{"formula": "hexagonal gadolinium(III) chloride", "xc": "r²SCAN shifted to the HSE06 gap", "long-wavelength index of refraction": 1.87, "high-frequency dielectric constant ε_∞": 3.49, "RI at 589 nm": 1.90, "Δn (long-wavelength limit)": 0.046, "birefringence at 589 nm": 0.048, "Abbe value": 44}
{"formula": "Hg₂KCs₃F₈", "sg": "P3̄m1, trigonal", "xc": "r²SCAN shifted to the HSE06 gap", "long-wavelength index of refraction": 1.53, "high-frequency dielectric constant ε_∞": 2.35, "RI at 589 nm": 1.55, "Δn (long-wavelength limit)": 0.056, "birefringence at 589 nm": 0.061, "Abbe value": 47}
{"formula": "MgAu(SeO3)2", "sg": "C2/m", "xc": "r²SCAN shifted to the HSE06 gap", "long-wavelength index of refraction": 2.04, "high-frequency dielectric constant ε_∞": 4.16, "RI at 589 nm": 2.47, "Δn (long-wavelength limit)": 0.446, "birefringence at 589 nm": 1.270, "photon energy at which the direct absorption coefficient reaches 1 μm⁻¹ [eV]": 2.34}
{"formula": "RhCoCa₃O₆", "sg": "P1̄, triclinic", "xc": "r²SCAN+U shifted to the HSE06 gap", "long-wavelength index of refraction": 2.32, "high-frequency dielectric constant ε_∞": 5.38, "RI at 589 nm": 2.26, "Δn (long-wavelength limit)": 0.297, "birefringence at 589 nm": 1.167, "photon energy at which the direct absorption coefficient reaches 1 μm⁻¹ [eV]": 1.64}